Computed values

* Ag₃PdF₇ [#8]: DFT-r2SCAN (remark: signs depend on the cell's orientation) piezoelectric strain tensor component d11 -5.7 pC/N, piezoelectric strain tensor component d12 2.2 pC/N, piezoelectric strain tensor component d13 6.6 pC/N, piezoelectric strain tensor component d15 6.0 pC/N, piezoelectric strain tensor component d24 53.3 pC/N, piezoelectric strain tensor component d26 6.1 pC/N